r²SCAN gives Fe₂Rh₃Cu (space group P3̄m1, No. 164) a number of 3d electrons per iron atom in filled states of 6.4, an occupied Fe 3d band center relative to the Fermi level of -3.54 eV, a number of 4d electrons per rhodium atom in filled states of 8.4, an occupied Rh 4d band center relative to the Fermi level of -2.58 eV, a number of 3d electrons per copper atom in filled states of 9.7 and an occupied Cu 3d band center relative to the Fermi level of -2.37 eV.

r²SCAN predicts that Ti5Ga2Sb (space group I4/mcm) has a bare plasma frequency ω_pl of 2.30 eV, a √⟨v_F²⟩ of 2.14 ×10⁵ m/s, an interconnect figure of merit ρλ of 21.5 ×10⁻¹⁶ Ω m², a lowest plasma frequency ω_p of 2.17 eV, a maximum plasma energy ħω_p of 2.37 eV and a ρλ product along the best axis of 20.3 ×10⁻¹⁶ Ω m².

HSE predicts that the (101̄0) face of AgAsSeO₆ (space group P312, No. 149) (top layer AgO₂, then As, from the bulk band edges) has a surface electron affinity (EA) of 5.89 eV.

r2SCAN+rVV10 shifted to the HSE06 gap gives C₃₀H₁₂F₆N₂O₂S₄ (space group P1̄, No. 2) an absorption threshold for vertical transitions at α = 10 μm⁻¹ of 2.09 eV and an ideal solar cell efficiency for a 0.5 μm thick absorber with direct absorption only of 11.0 %.